Computed values

Formula, Space group, Functional, Result
Pb₃P₂O₈, C2/c, DFT-r2SCAN, total magnetic moment 0.00 μB/formula unit
PaY₂Cs₂S₆, C2/m, r²SCAN+rVV10, magnetic moment 1.00 μB per formula unit